Computed values

- W₃Si₄O₈S₆ [P6̄2m, no. 189]: DD-r2SCANH with spin-orbit coupling DD-r2SCANH minimum direct gap minus fundamental gap 0.27 eV
- NdYCl₃ [C2/m, no. 12]: DD-r2SCANH (remark: 4f levels left out) DD-r2SCANH minimum direct gap minus fundamental gap 0.11 eV
- CoAsS [P2₁3, no. 198]: DD-r2SCANH with spin-orbit coupling DD-r2SCANH minimum direct gap minus fundamental gap 0.33 eV
- rhombohedral LaAlO₃: DD-r2SCANH with spin-orbit coupling DD-r2SCANH minimum direct gap minus fundamental gap 0.02 eV